First-principles data

Q: What does r2SCAN+D3(BJ) give for the sodium calcium phosphide NaCaP (F-43m)?
A: The cell volume V is 302.2 Å³ and the number of formula units Z is 4.

Q: What does MACE-MPA-0 (machine-learned potential) give for TiAuTl2 (P4/mmm)?
A: The cell volume V (Z = 1) is 84.65 Å³.

Task: estimate the r2SCAN+SOC result for In2AlGaTe4 (I-42m).
Answer: cell volume V 499.7 Å³ and number of formula units Z 2

Q: What does PBEsol give for the lithium gallium aluminum oxide Li$_2$GaAlO$_4$ (C2/m)?
A: The cell volume V is 137.1 Å³ and the number of formula units Z is 2.

Q: What does r2SCAN give for intermetallic CaRhIn$_2$ (Cmcm)?
A: The cell volume V is 355.4 Å³ and the number of formula units Z is 4.

Q: What does r2SCAN give for the neodymium ruthenium oxide Nd$_6$RuO$_{12}$ (R-3)?
A: The cell volume V (hexagonal axes, 57 atoms) is 861.8 Å³ and the volume per atom is 15.12 Å³.

Q: What does rev-vdW-DF2 give for HfSTe (Aem2)?
A: The cell volume V (12 atoms) is 319.6 Å³.

Q: What does HSE06 give for Hf2SnN4 (Cmcm)?
A: The cell volume V is 335.6 Å³, the number of formula units Z is 4 and the volume per atom is 11.99 Å³.

Q: What does r2SCAN give for the strontium calcium telluride SrCa$_5$Te$_6$ (C2/m)?
A: The cell volume V (Z = 2) is 803.2 Å³.

Q: What does CHGNet 0.3.0 (machine-learned potential) give for La2TiRuO6 (P4/mmm)?
A: The cell volume V (10 atoms) is 126.1 Å³.

Q: What does HSEsol give for CdCu$_2$GeS$_3$Se (Cm)?
A: The cell volume V (16 atoms) is 321.9 Å³.

Task: estimate the r2SCAN result for the magnesium tungsten molybdenum oxide Mg$_2$WMo$_2$O$_8$ (Cmc2$_1$).
Answer: cell volume V 571.0 Å³ and number of atoms in the cell 52

Task: estimate the r2SCAN+U result for LiNiO2 (P21/c).
Answer: cell volume V 67.04 Å³ and number of formula units Z 2

Q: What does SevenNet-l3i5 (machine-learned potential) give for the copper zinc oxide CuZnO$_2$ (R-3m)?
A: The cell volume V (hexagonal axes) is 119.0 Å³ and the number of formula units Z is 3.

Q: What does HSE06 give for BaGe$_3$Te$_4$ (Pm)?
A: The cell volume V is 255.3 Å³, the number of formula units Z is 1 and the volume per atom is 31.91 Å³.

Task: estimate the r2SCAN result for GeI$_6$SbTl (P312).
Answer: cell volume V 393.8 Å³ and number of atoms in the cell 9

Task: estimate the r2SCAN+U+rVV10 result for MnGeTeO6 (P21).
Answer: cell volume V (Z = 4) 384.5 Å³

Task: estimate the r2SCAN0 result for galena (lead sulphide).
Answer: cell volume V 211.3 Å³ and number of atoms in the cell 8

Q: What does PET-OMat-S (machine-learned potential) give for bcc indium metal?
A: The cell volume V is 55.31 Å³, the number of atoms in the cell is 2 and the volume per atom is 27.66 Å³.

Q: What does r2SCANh give for wolframite indium orthotantalate (P2/c)?
A: The cell volume V is 144.0 Å³, the number of formula units Z is 2 and the volume per atom is 12.00 Å³.

Task: estimate the r2SCAN result for cubic Al1 Ga1 In6 O8 Pt1 (F-43m).
Answer: cell volume V (Z = 4) 997.1 Å³

Q: What does r2SCAN+rVV10 give for orthorhombic silicon monophosphide?
A: The cell volume V is 997.4 Å³ and the number of formula units Z is 24.

Q: What does PBE+D3 give for CsPbCl3 (Amm2)?
A: The cell volume V (20 atoms) is 735.1 Å³ and the volume per atom is 36.75 Å³.

Task: estimate the AM05 result for the zirconium titanium niobium nitride Zr$_2$TiNbN$_4$ (Pmmm).
Answer: cell volume V 87.72 Å³ and number of atoms in the cell 8

Task: estimate the revPBE+D3 result for orthorhombic dibarium silicate (Pnma).
Answer: cell volume V (28 atoms) 449.7 Å³

Task: estimate the PBEsol result for Ag2Al2SeS3 (C2).
Answer: cell volume V (16 atoms) 344.1 Å³ and volume per atom 21.51 Å³

Task: estimate the PBE+D3(BJ) result for the tungsten molybdenum selenide W$_3$MoSe$_8$ (Pmm2).
Answer: cell volume V 237.3 Å³ and number of formula units Z 1

Task: estimate the HSE06+D3 result for F$_2$O$_6$S$_2$Se$_4$ (P-1).
Answer: cell volume V (14 atoms) 238.1 Å³

Task: estimate the SevenNet-0 (machine-learned potential) result for intermetallic PdNi$_6$AgIn$_4$ (Pmm2).
Answer: cell volume V 199.9 Å³ and number of formula units Z 1

Task: estimate the r2SCAN result for the silver lead oxide AgPbO$_2$ (R-3m).
Answer: cell volume V (hexagonal axes, Z = 3) 213.4 Å³

Task: estimate the PBE+U result for Ba2Ni3AgO6 (Fmmm).
Answer: cell volume V 1437 Å³ and number of formula units Z 8

Q: What does HSEsol give for the rubidium rhodium fluoride RbRhF$_6$ (R-3m)?
A: The cell volume V (hexagonal axes, Z = 3) is 390.9 Å³.